Calculated properties

Within hybrid DFT (HSE06), the YbZn2As2(11-20) surface (space group P-3m1, #164) (film thickness 6.2 Å) is found to have a computed smallest valence-to-conduction band gap at the same k-point of 0.832 eV.
Within r2SCAN with HSE06's shift, Zn34.6Al5.1Hf4.1In2.3O53.9 glass (remark: a learned potential made the glass) is found to have a refractive index n at λ = 633 nm of 1.976.
A neutral O-site vacancy (V(O)) in bismuth metasilicate (space group Cmc2_1, #36) (8b site (0.25, 0.49, 0.22), under O-rich conditions) was studied in DFT (r2SCAN), where its formation energy before relaxation equals 4.22 eV and its change in net magnetic moment equals 0.0 μ_B.
Fe2Ir9Cu (space group P4/mmm, #123) was studied in r2SCAN + spin-orbit coupling, where its Cu orbital moment for magnetization along the c axis equals -0.003 μ_B and its orbital contribution to the Cu magnetic moment with spins oriented along the a axis equals -0.001 μ_B.
Within the Boltzmann equation for a metal (r2SCAN, scaled by Ziman's formula, with PBEsol's spin-orbit correction), Sc4GeTe3 (space group R3m, #160) (spin-orbit: if heavy) is found to have a ρ_ph(77 K) from Ziman's formula (r2SCAN, with any SOC correction) of 8.37 uOhm cm.
Within r2SCAN+rVV10, CuInAlTe4 (space group I-4, #82) is found to have a mass density of 5.55 g/cm³, a signed distance to the hull of all other phases (positive above) of 51 meV/atom, an atomization energy per atom of 3.26 eV per atom and a total density of states (TDOS) at E_F of 0.73 per eV per atom.
Pd5GeP (space group P4/mmm, #123) was studied in DFT (r2SCAN), where its DOS at E_F equals 0.41 per eV per atom.
La3Ga5NbO14 (space group C2) was studied in hybrid DFT (HSE06), where its computed smallest direct gap equals 2.23 eV.
RuFe2ZnC (space group P4/mmm) (+3.6% uniaxial strain along [001], other dimensions held) was studied in PBEsol+SOC, where its N(E) within ~0.2 eV of E_F equals 0.670 states/eV per atom, its maximum atom-resolved spin moment equals 1.912 μ_B and its maximum on-site orbital magnetic moment (absolute value) equals 0.062 μ_B.
Cs2Mn(SO4)2·6H2O (space group P21/c) was studied in r2SCAN+U, where its effective mass of holes at 21° to the a-axis equals 36 m₀.
Within DFT (r2SCAN), dibarium trisilicate (space group P2_1, #4) (remark: signs depend on the cell's orientation) is found to have an electronic term of the EO tensor element r22 of -0.08 pm/V, an electronic term of the EO tensor element r63 of 0.01 pm/V, an electronic term of the EO tensor element r43 of 0.04 pm/V, an electronic term of the EO tensor element r41 of 0.01 pm/V, an electronic term of the EO tensor element r12 of 0.01 pm/V and an electronic term of the EO tensor element r61 of 0.01 pm/V.
Sr2Ag4In3Ga (space group P-4m2, #115) was studied in DFT (r2SCAN), where its CIE 1976 lightness equals 90, its a* coordinate in CIELAB color space equals -4, its CIELAB b* equals 12 and its chroma (C*_ab) equals 13.